Calculated properties

| compound | space group | system | theory | remark | result | experimental value |
|---|---|---|---|---|---|---|
| AlPO4 | Cc | - | r2SCAN+rVV10 | - | heat of formation -2.87 eV/atom | AlPO4 (hexagonal, P3121): formation enthalpy = -1734 kJ/mol (298.15 K) |
| Au2CuIn | P3m1 | - | DFT (PBEsol) | doubtful | density of states N(E) averaged over approximately EF ± 0.2 eV 0.250 states/eV per atom | - |
| CsBiSe2 | R-3m | - | DFT (PBE) | - | calculated Eg^dir 1.39 eV | - |
| ScInN2 | R-3m | - | DFT (PBEsol) | - | second-order elastic constant C13 102.1 GPa; second-order elastic constant C33 359.8 GPa; second-order elastic constant C44 85.16 GPa; ν_VRH 0.264; longitudinal sound speed in the polycrystalline material 7.215 km/s; isotropic aggregate VS 4.085 km/s | - |
| wurtzite CdSe | P6_3mc | P = 3 GPa | DFT (PBEsol) | - | a 4.233 Å; c 6.919 Å; ρ 5.919 g/cm³; mean nearest-neighbour distance 2.592 Å; min. Se–1NN distance 2.592 Å; longest Se bond length in the first coordination shell 2.596 Å | CdSe (P63mc) at ambient pressure: density = 5.74 g/cm³ (300 K); CdSe (wurtzite, P63mc) at ambient pressure: a = 4.3, c = 7.002 Å |
| K4Mn3F12 | Cmmm | - | r2SCAN+U | - | ρ 3.23 g/cm³; energy relative to the most stable decomposition products -11 meV per atom | - |
| wulfenite (PbMoO4) | - | (001) surface plane, 9.0 Å thick | DFT (PBEsol) | - | calculated minimum direct band gap 2.603 eV | - |
| (001) Nd4Ni2PbSb3 surface | Pmm2 | - | RPBE | - | ΔE_H (RPBE) -0.22 eV | - |
| pyrargyrite Ag3SbS3 | R3c | - | hybrid DFT (HSE06) | - | calculated Eg^dir 1.52 eV | - |
| Mg2CaCl6 | C2/m | atomically thin sheet, 1 monolayer | r2SCAN+D3(BJ) | - | cleavage energy Ecl 0.19 J m⁻² | - |
| AgTe2 | C2/m | - | DFT (r2SCAN) | - | total magnetic moment per atom 0.00 μB/atom | - |
| SrCaTl6 | P4/mmm | - | r2SCAN, Reuss's bound at 300 K | - | r2SCAN Reuss-averaged bulk modulus at 300 K 30 GPa | - |
| Zr2NbCN2 | P3m1 | - | PET-OMAD-S (machine-learned potential) | without LO-TO splitting | maximum zone-center phonon frequency (no LO-TO splitting) 619 cm-1 | - |
| LaPaPd2Si6 | P4mm | - | DFT (r2SCAN) | - | ρ 7.01 g/cm³; energy relative to the most stable decomposition products 69 meV per atom; E_coh per atom 5.24 eV/atom; density of states at the Fermi energy 0.35 per eV per atom | - |
| MgZnSe2 | R-3m | - | SevenNet-l3i5 (machine-learned potential) | - | lowest zone-centre optic mode frequency (negative when imaginary) 41.62 cm-1 | - |
| spinel CoCr2O4 | Fd-3m | transition: Curie | r2SCAN fit to orders | - | θCW (fit to energies of magnetic configurations) -473 K | Curie-Weiss temperature = -650 K (spinel) |
| BaUO2Br6 | P1 | - | DFT (r2SCAN) | - | ρ 4.39 g/cm³; energy relative to the most stable decomposition products 8 meV per atom | - |
| MoS2 | P6_3/mmc | - | DFT (PBE) | - | total magnetic moment per atom 0.00 μB/atom | - |
| FeIr3 | Cmmm | - | DFT (r2SCAN) | - | total magnetic moment per atom 0.00 μB/atom | - |
| Y2B | R-3m | - | PW91 | - | density of states N(E) averaged over approximately EF ± 0.2 eV 1.744 states/eV per atom; ⟨vF⟩ 1.670 10⁵ m/s | - |
| PbPd(CN)4 | P2/c | - | r2SCAN+rVV10 | - | ρ 3.95 g/cm³; energy relative to the most stable decomposition products 400 meV per atom; E_coh per atom 5.43 eV/atom | - |
| ilmenite-type TiSnO3 | R-3 | - | DFT (r2SCAN) | - | ε_elec from r2SCAN 5.72 | - |
| Co4Sb5As3 | P1 | - | DFT (r2SCAN) | - | ρ 8.08 g/cm³; energy relative to the most stable decomposition products 75 meV per atom; E_coh per atom 3.47 eV/atom; density of states at the Fermi energy 0.16 per eV per atom | - |
| KSr2Cu2Br2 | P-6m2 | - | DFT (PBEsol) | - | electrical resistivity at 300 K 23.2 micro-ohm cm | - |